Within r²SCAN, Sc$_6$As$_2$P$_3$Te in #12 is found to have an imaginary part of the interband dielectric function at 3 eV of 12 and an imaginary part of the interband dielectric function at 5 eV of 9.0. Within r²SCAN, Ti$_4$NbCo$_5$ in #123 is found to have an imaginary part of the interband dielectric function at 3 eV of 28 and an imaginary part of the interband dielectric function at 5 eV of 9.7. MnRhZn2 in I4/mmm was studied in r²SCAN, where its imaginary part of the interband dielectric function at 0.5 eV equals 16, its imaginary part of the interband dielectric function at 0.75 eV equals 18, its imaginary part of the interband dielectric function at 1 eV equals 9.8, its imaginary part of the interband dielectric function at 1.25 eV equals 8.8, its imaginary part of the interband dielectric function at 1.5 eV equals 12 and its imaginary part of the interband dielectric function at 2 eV equals 19. Within r²SCAN, Eu$_2$In in #62 is found to have an imaginary part of the interband dielectric function at 0.5 eV of 42, an imaginary part of the interband dielectric function at 0.75 eV of 29, an imaginary part of the interband dielectric function at 1 eV of 28, an imaginary part of the interband dielectric function at 1.25 eV of 21, an imaginary part of the interband dielectric function at 1.5 eV of 19 and an imaginary part of the interband dielectric function at 2 eV of 14.